An Al substitutional on Hf (Al_Hf) in ordered Hf0.5Zr0.5O2 (Pc) (ordered arrangement of the alloy atoms) was studied in DFT-HSE06 (remark: the host may rearrange around Al_Hf(+1)), where its net spin moment (charge +1) equals 2 μB.